When PbAg2S2 (P-3m1) is calculated with vdW-DF-C09, the hole mass (harmonic mean over directions) is 1.036 m_e, the shear modulus (Hill average) is 20.64 GPa, the Young's modulus (Hill average) is 56.56 GPa, the elastic constant C11 is 99.80 GPa and the elastic constant C12 is 63.71 GPa. We ran r2SCAN on CaAl2C2 (P-3m1) and found that its mean electron mass is 0.39 electron masses. When PbGeS₃ (Cc, monoclinic) is calculated with a learned potential, harmonic, on a structure that the potential relaxed and DFT didn't, the lowest optical phonon at Γ (negative if imaginary) by a learned potential is 42 cm⁻¹, the highest phonon at Γ without the LO shift by a learned potential is 442 cm⁻¹, the lowest phonon among the waves that double the cell (negative if imaginary) by a learned potential is 11 cm⁻¹, the most imaginary phonon (negative, or 0 if there is none) by a learned potential is 0 cm⁻¹, the top of the phonon spectrum by a learned potential is 452 cm⁻¹ and the mean phonon frequency by a learned potential is 201 cm⁻¹. We ran r²SCAN+rVV10 on LiTe₃ (Im3̄m, cubic) and found that its density is 5.71 g/cm³, its energy above competing phases is 7 meV/atom, its cohesive energy is 2.72 eV/atom and its states at Fermi level is 0.32 per eV per atom. Experiment gives LiTe3 (trigonal, P-3c1) a density of 5.53 g/cm³ (X-ray density).